First-principles data

Calculations on tetragonal LaBiOSe₂ (No. 129) with r2SCAN yield a calculated density of 6.84 g cm⁻³, a signed distance to the hull of all other phases (positive above) of -5 meV per atom and a cohesion energy of 4.74 eV/atom.

Calculations on KFe4S5 (C2/m) with r2SCAN yield a calculated density of 2.92 g cm⁻³, a signed distance to the hull of all other phases (positive above) of 1 meV per atom and a cohesion energy of 4.19 eV/atom.

Calculations on trigonal CuCrSe₂ (No. 156) with r2SCAN yield a calculated density of 5.93 g cm⁻³, a signed distance to the hull of all other phases (positive above) of 77 meV per atom and a cohesion energy of 3.65 eV/atom.

Calculations on SrAuZn (Pnma) with r²SCAN+rVV10 yield a calculated density of 8.39 g cm⁻³, a signed distance to the hull of all other phases (positive above) of -3 meV per atom, a cohesion energy of 3.06 eV/atom and an electronic density of states at the Fermi level N(EF) of 0.59 per eV per atom.